First-principles data

Calculations on filled skutterudite CeOs4As12 with r²SCAN yield a centroid of the occupied As 4s PDOS (EF = 0) of -11.02 eV, a 4p orbital population per As atom (occupied states) of 3.3 and a centroid of the occupied As 4p PDOS (EF = 0) of -3.54 eV.